Simulation summary

| Formula | Symmetry | Functional | E_hull [meV atom⁻¹] | Cohesive energy E_c [eV atom⁻¹] | Density ρ [g/cm3] | Formation energy E_f calculated with spin–orbit coupling (SOC) [eV atom⁻¹] |
|---|---|---|---|---|---|---|
| Li2Ti2CoRhSn2 | P-4m2 | r²SCAN | 17 | 4.20 | 7.20 | -0.547 |